Within DFT (r2SCAN), tetragonal Ca2IrAgN [P4/mmm, tetragonal] is found to have an electronic density of states at the Fermi level N(E_F) of 0.37 per eV per atom.